Ca$_{16}$Sn$_{15}$SiO$_{48}$ in P-1, No. 2 was studied in r2SCAN, harmonic, at constant volume, where its harmonic heat capacity at 298 K by r2SCAN equals 1560 J/(mol K).
Zn$_{3}$Sc$_{3}$N$_{5}$ in P6$_{3}$/mmc, No. 194 was studied in r2SCAN, harmonic, at constant volume, where its harmonic heat capacity at 298 K by r2SCAN equals 216 J/(mol K).
Within r2SCAN, harmonic, at constant volume, PbPt$_{6}$O$_{8}$ in Pm-3, No. 200 is found to have a harmonic heat capacity at 298 K by r2SCAN of 294 J/(mol K).
Pd$_{3}$Te$_{4}$ in C2/m, No. 12 was studied in r2SCAN, harmonic, at constant volume, where its harmonic heat capacity at 298 K by r2SCAN equals 170.1 J/(mol K).
La$_{2}$ZnNiO$_{6}$ in R-3, No. 148 was studied in r2SCAN, harmonic, at constant volume, where its harmonic heat capacity at 298 K by r2SCAN equals 200 J/(mol K).
Sc$_{4}$SbTe$_{3}$ in P6$_{3}$/mmc, No. 194 was studied in r2SCAN, harmonic, at constant volume, where its harmonic heat capacity at 298 K by r2SCAN equals 190.4 J/(mol K).
Cd$_{15}$ZnO$_{16}$ in Im-3m, No. 229 (element: Zn) was studied in r2SCAN, harmonic, at constant volume, where its harmonic heat capacity at 298 K by r2SCAN equals 707 J/(mol K).
L12 ScIn$_{3}$ was studied in r2SCAN, harmonic, at constant volume, where its harmonic heat capacity at 298 K by r2SCAN equals 97.2 J/(mol K).
Within r2SCAN, harmonic, at constant volume, Ti$_{3}$SiN$_{2}$ in P6$_{3}$/mmc, No. 194 is found to have a harmonic heat capacity at 298 K by r2SCAN of 114.6 J/(mol K).
trirutile MgTa$_{2}$O$_{6}$ was studied in r2SCAN, harmonic, at constant volume, where its harmonic heat capacity at 298 K by r2SCAN equals 166.5 J/(mol K).
Mg$_{3}$Al$_{2}$Se$_{6}$ in R-3m, No. 166 was studied in r2SCAN+rVV10, harmonic, at constant volume, where its harmonic heat capacity at 298 K by r2SCAN equals 252 J/(mol K).
Within r2SCAN+rVV10, harmonic, at constant volume, Cu$_{2}$GeTe$_{2}$Se in Imm2, No. 44 is found to have a harmonic heat capacity at 298 K by r2SCAN of 143.4 J/(mol K).
rock-salt TaC in Fm-3m, No. 225 was studied in r2SCAN, harmonic, at constant volume, where its harmonic heat capacity at 298 K by r2SCAN equals 36.8 J/(mol K). Measurements on it find a heat capacity of 8.79 cal/(mol K) (298 K).
Hf3TiO8 in P-1 was studied in r2SCAN, harmonic, at constant volume, where its harmonic heat capacity at 298 K by r2SCAN equals 223 J/(mol K).
Within r2SCAN+rVV10, harmonic, at constant volume, Ag$_{7}$CuI$_{8}$ in F-43m, No. 216 (element: Ag) is found to have a harmonic heat capacity at 298 K by r2SCAN of 392 J/(mol K).
ilmenite-type LiNbO3 in R-3 was studied in r2SCAN, harmonic, at constant volume, where its harmonic heat capacity at 298 K by r2SCAN equals 94.5 J/(mol K). Experimentally, LiNbO3 (hexagonal, R3c) has a heat capacity of 93 J/(mol K) (single crystal).
Within r2SCAN, harmonic, at constant volume, ScO in Fm-3m, No. 225 (at: X) is found to have a harmonic heat capacity at 298 K by r2SCAN of 40.8 J/(mol K).
Ba$_{3}$GeO in R-3c, No. 167 was studied in r2SCAN+rVV10, harmonic, at constant volume, where its harmonic heat capacity at 298 K by r2SCAN equals 120.5 J/(mol K).
V5MoGe2 in P-4m2 was studied in r2SCAN, harmonic, at constant volume, where its harmonic heat capacity at 298 K by r2SCAN equals 182.4 J/(mol K).
Within r2SCAN, harmonic, at constant volume, Tb6Mg23 in Fm-3m is found to have a harmonic heat capacity at 298 K by r2SCAN of 679 J/(mol K).
Within r2SCAN, harmonic, at constant volume, TbCrSi in P4/nmm is found to have a harmonic heat capacity at 298 K by r2SCAN of 69.3 J/(mol K).
Within r2SCAN, harmonic, at constant volume, Zr$_{4}$TiN$_{5}$ in I4/m, No. 87 is found to have a harmonic heat capacity at 298 K by r2SCAN of 197 J/(mol K).
K$_{5}$Au$_{4}$Cd$_{4}$ in I4/m, No. 87 was studied in r2SCAN, harmonic, at constant volume, where its harmonic heat capacity at 298 K by r2SCAN equals 320 J/(mol K).
Within r2SCAN, harmonic, at constant volume, YNi$_{4}$Zn$_{8}$ in I4/mmm, No. 139 is found to have a harmonic heat capacity at 298 K by r2SCAN of 307 J/(mol K).
ScTaGe in P4/nmm, No. 129 was studied in r2SCAN, harmonic, at constant volume, where its harmonic heat capacity at 298 K by r2SCAN equals 70.2 J/(mol K).
Within r2SCAN, harmonic, at constant volume, Pt$_{2}$RhGe in Fmmm, No. 69 is found to have a harmonic heat capacity at 298 K by r2SCAN of 95.6 J/(mol K).
Within r2SCAN, harmonic, at constant volume, La4CuSb4 in I-42m is found to have a harmonic heat capacity at 298 K by r2SCAN of 218.7 J/(mol K).
K$_{6}$PbSe$_{4}$ in P6$_{3}$mc, No. 186 was studied in r2SCAN+rVV10, harmonic, at constant volume, where its harmonic heat capacity at 298 K by r2SCAN equals 268 J/(mol K).
Within r2SCAN, harmonic, at constant volume, HfMoN in P4/nmm is found to have a harmonic heat capacity at 298 K by r2SCAN of 62.1 J/(mol K).
Within r2SCAN, harmonic, at constant volume, L10 PdCd is found to have a harmonic heat capacity at 298 K by r2SCAN of 48.4 J/(mol K).
NaBaMgGaSe$_{4}$ in I-4, No. 82 was studied in r2SCAN, harmonic, at constant volume, where its harmonic heat capacity at 298 K by r2SCAN equals 189.6 J/(mol K).
Within r2SCAN, harmonic, at constant volume, WB in Pnma, No. 62 is found to have a harmonic heat capacity at 298 K by r2SCAN of 37.4 J/(mol K). As measured, WB (I41/amd) has a heat capacity of 33.52 J/(mol K) (298.16 K).